## WMoO6 in R3
r2SCAN results
net magnetic moment: 0.00 μB/formula unit

## AgNiF4 in Cmmm, orthorhombic
PBEsol results
total magnetic moment per formula unit: 1.06 μB

## NaKSe2 in P-42_1m, tetragonal
r2SCAN+rVV10 results
magnetic moment: 0.00 μB/formula unit

## TlSbTe2 (thallium antimony telluride) in P2_1/c, monoclinic
r2SCAN+rVV10 results
magnetic moment: 0.00 μB per formula unit

## BaHSeI in P6_3mc, hexagonal
r2SCAN+rVV10 results
total spin moment: 0.00 μB/formula unit

## IrFeCaGe2 in I-4m2, tetragonal
vdW-DF2 results
remark: other calculations of this phase find no net moment
magnetic moment: 1.55 μB/formula unit

## PdNi3Hg3O8 in C2/m, monoclinic
r2SCAN+U results
magnetic moment per formula unit: 0.00 μB

## BaNiF4 in Cmc21
PBE results
net moment per formula unit: 0.00 μB

## BaCuCrF7 in C2
PBE+U results
remark: other calculations of this phase find no net moment
net moment: 2.0 μB/formula unit

## AlPt3Pd3MgNaSi3 in Cm, monoclinic
r2SCAN results
net moment per formula unit: 0.00 μB

## MnPd2Pt9 in P4/mmm
PBEsol+SOC results
remark: doubtful
net moment: 4.19 μB/formula unit

## Sn2BiPb2PTe4 in Cm, monoclinic
r2SCAN results
total magnetic moment per formula unit: 0.00 μB

## MnTh3Sb4N2 in P4mm, tetragonal
r2SCAN results
net magnetisation per formula unit: 0.00 μ_B

## MnGa in P213
PBEsol results
remark: another spin order may be lower
magnetic moment: 2.02 μB per formula unit

## NbVS4 in Cmmm, orthorhombic
PBE results
remark: another spin order may be lower
total magnetic moment: 0.97 μB/formula unit

## NiLiF3 in R-3, rhombohedral
PBE+U results
total spin moment: 0.00 μB/formula unit